Calculated properties

Calculations on HfV$_2$B$_6$ (10$\bar{1}$0) (P6/mmm, no. 191) (4.6 Å film) with PBEsol+DMFT yield an electronic heat capacity coefficient of 15.570 mJ/(mol K²).
With PBEsol+DMFT, we obtain for Mo$_2$IrNi (Pmmm, no. 47) an electronic heat capacity coefficient of 8.492 mJ/(mol K²).